DFT results

ordered Sn0.25Ge0.125Si0.625 [P3m1], -0.8% biaxial strain in the (0001) plane; PET-OMat-S (machine-learned potential); lowest optical-branch frequency at the BZ center (negative for an imaginary mode): 45.41 cm-1
Hf1 Sn1 Te4 [I-4]; PET-OMAD-S (machine-learned potential); lowest optical-branch frequency at the BZ center (negative for an imaginary mode): 36.32 cm-1
Ge1 Lu3 S2 [P-3m1]; PBEsol; lowest optical-branch frequency at the BZ center (negative for an imaginary mode): 76.36 cm-1; phonon-limited basal-plane resistivity at 300 K: 32.59 micro-ohm cm; c-axis resistivity due to electron-phonon scattering at 300 K: 38.35 micro-ohm cm; electron-phonon coupling parameter: 0.409; electron mean free path at 300 K: 5.960 nm
ordered Sn0.125Ge0.75Si0.125 [I-4], +2% biaxial strain in the (001) plane; GFN1-xTB (tight binding); lowest optical-branch frequency at the BZ center (negative for an imaginary mode): 60.30 cm-1
C2 Ge1 N4 [Pn-3m]; PBEsol; lowest optical-branch frequency at the BZ center (negative for an imaginary mode): -142.1 cm-1
CuF3 [P6322], -3% biaxial strain in the (10-10) plane, other dimensions held; BLYP+D3(BJ); lowest optical-branch frequency at the BZ center (negative for an imaginary mode): 154.7 cm-1
Ga1 N1 [R3m], at 5 GPa; PBEsol; lowest optical-branch frequency at the BZ center (negative for an imaginary mode): 86.48 cm-1; average high-frequency dielectric constant: 5.837; isotropically averaged refractive index n(λ → ∞): 2.416; double refraction (ne − no): 0.017; vs measured: Ga1 N1 (hexagonal, P63mc) at ambient pressure: electronic permittivity = 5.35 (298 K), refractive index = 2.33 (at 1240 nm, at 1 eV)
In1 N1 Sc1 [R-3m]; PBEsol; lowest optical-branch frequency at the BZ center (negative for an imaginary mode): 32.02 cm-1
Ir7 Nb1 [Fm-3m]; PBEsol; lowest optical-branch frequency at the BZ center (negative for an imaginary mode): 101.5 cm-1; electron-phonon coupling parameter: 0.443; electron mean free path at 300 K: 7.356 nm
O1 Ta6 [C2/m], -1.2% biaxial strain in the (001) plane; r2SCAN; lowest optical-branch frequency at the BZ center (negative for an imaginary mode): 95.96 cm-1
Al1 Fe1 Mn2 [P4/mmm]; r2SCAN (remark: doubtful: it relaxed to a cell whose proportions differ from the given one's by over 8%); lowest optical-branch frequency at the BZ center (negative for an imaginary mode): 227.1 cm-1
ordered HgSe0.75S0.25 [Amm2], at 4 GPa; r2SCAN; lowest optical-branch frequency at the BZ center (negative for an imaginary mode): -30.03 cm-1
Al2 Au4 Bi1 Sb2 Sn3 [I-42m], on the lattice of Au4In2Sn3BiSb2; r2SCAN; lowest optical-branch frequency at the BZ center (negative for an imaginary mode): 25.45 cm-1
Cl6 Pd1 Sr1 [R-3]; r2SCAN; lowest optical-branch frequency at the BZ center (negative for an imaginary mode): 79.20 cm-1; average high-frequency dielectric constant: 4.315; isotropically averaged refractive index n(λ → ∞): 2.077
ordered NbAs0.125P0.875 [Cmm2], -0.8% biaxial strain in the (010) plane; PBEsol; lowest optical-branch frequency at the BZ center (negative for an imaginary mode): 94.25 cm-1
Cr2Mn3Al [P4/mmm]; MACE-MPA-0 (machine-learned potential); lowest optical-branch frequency at the BZ center (negative for an imaginary mode): 121.6 cm-1